Calculated properties

Within r2SCAN+rVV10, a PtCoO₂(0001) (R3̄m)/CaUO₄(011̄2) (R3̄m) junction is found to have a shortest distance across of 1.99 Å and an interface dipole of 0.76 eV.
a MoO₂(101̄) (P2₁/c)/Nb₂O₅(100) (C2/c) junction was studied in r2SCAN+rVV10, where its shortest distance across equals 2.00 Å and its interface dipole equals -0.95 eV.
Within r2SCAN+rVV10, a RbMnF₃(100) (Pm3̄m)/InAs(100) (F4̄3m) junction is found to have a shortest distance across of 2.27 Å and an interface dipole of -1.58 eV.
Within r2SCAN+rVV10, a Mo₂C(111) (Pbcn)/YCuS₂(100) (Pnma) junction is found to have a shortest distance across of 2.39 Å and an interface dipole of -0.25 eV.